With PBE, we obtain for ZrNb3O8 (Pmm2) a unit cell volume of 229.4 Å³, a number of formula units Z of 1 and a volume per atom of 19.12 Å³.
With r2SCAN, we obtain for KLiBaSrH6 (F-43m) a unit cell volume (40 atoms) of 657.2 Å³.
Calculations on AgBiSbS4 (Imma) with r2SCAN+rVV10 yield a unit cell volume of 690.2 Å³, a number of formula units Z of 4 and a volume per atom of 24.65 Å³.
Calculations on GaAlSe3 (Cc) with r2SCAN+rVV10 yield a unit cell volume (Z = 4) of 495.4 Å³.
With SCAN+rVV10, we obtain for NbSSe (R3m) a unit cell volume (hexagonal axes) of 377.0 Å³ and a number of formula units Z of 6.
Calculations on epsilon-Cu3Sn (Cmcm, #63) with SCAN yield a unit cell volume (80 atoms) of 1111 Å³ and a volume per atom of 13.89 Å³.
Calculations on hexagonal sodium tin phosphide NaSnP (P63mc, #186) with PET-MAD-S 1.6 (machine-learned potential) yield a unit cell volume of 151.4 Å³ and a number of formula units Z of 2.
With r2SCAN, we obtain for cubic Ba1 O3 P1 (Fm-3m, #225) a unit cell volume (40 atoms) of 479.5 Å³.
With PBE+D3(BJ), we obtain for rhombohedral indium aluminum oxide InAlO3 (R32, #155) a unit cell volume (hexagonal axes) of 321.7 Å³ and a number of atoms in the cell of 30.
Calculations on triclinic B1 Li1 O6 Si2 (P1, #1) with PBEsol yield a unit cell volume (Z = 2) of 213.0 Å³.
With PET-OMAD-S+D3(BJ) (machine-learned potential), we obtain for Cd8Hg2TeS3Se6 (Pm) a unit cell volume of 536.8 Å³ and a number of formula units Z of 1.
With rev-vdW-DF2, we obtain for WMo2Se2Te4 (P-6m2) a unit cell volume of 220.4 Å³ and a number of formula units Z of 1.
With r2SCAN+D3(BJ), we obtain for cubic magnesium sulfide MgS (F-43m, #216) a unit cell volume of 177.9 Å³ and a number of atoms in the cell of 8.
With LDA, we obtain for rhombohedral cadmium manganese telluride CdMnTe2 (R3m, #160) (remark: not the ground state) a unit cell volume (hexagonal axes, Z = 3) of 378.3 Å³.
Calculations on cubic Hf2MoAu intermetallic (Fm-3m, #225) with r2SCAN-L yield a unit cell volume (Z = 4) of 298.7 Å³.
With PBEsol, we obtain for CdHgSe2 (P3m1) a unit cell volume (4 atoms) of 114.6 Å³.
With SevenNet-0 (machine-learned potential), we obtain for rhombohedral H1 Li1 Nb1 O6 Ta1 (R3, #146) a unit cell volume (hexagonal axes) of 298.9 Å³ and a number of atoms in the cell of 30.
Calculations on monoclinic indium neptunium chloride In3NpCl7 (Cm, #8) with r2SCAN+rVV10 yield a unit cell volume of 642.8 Å³ and a number of atoms in the cell of 22.
With r2SCAN, we obtain for CeNiPH2 (P63/mmc) a unit cell volume of 117.3 Å³, a number of atoms in the cell of 10 and a volume per atom of 11.73 Å³.
With r2SCAN, we obtain for Zr4InCdC2 (P-6m2) a unit cell volume of 147.3 Å³ and a number of atoms in the cell of 8.
Calculations on trigonal manganese gallium germanide Mn2Ga2Ge (P-3m1, #164) with TM (remark: doubtful: the cell isn't fully relaxed) yield a unit cell volume (5 atoms) of 72.58 Å³.
Calculations on monoclinic bismuth ruthenium tantalum oxide BiRuTaO7 (C2, #5) with r2SCAN+rVV10 yield a unit cell volume of 553.6 Å³, a number of formula units Z of 4 and a volume per atom of 13.84 Å³.
Calculations on tetragonal C1 N4 Ti4 V1 (I4/mmm, #139) with r2SCAN yield a unit cell volume of 188.4 Å³, a number of formula units Z of 2 and a volume per atom of 9.420 Å³.
Calculations on Au2Ir2Te5 (Pm) with r2SCAN+rVV10 yield a unit cell volume of 1715 Å³ and a number of formula units Z of 8.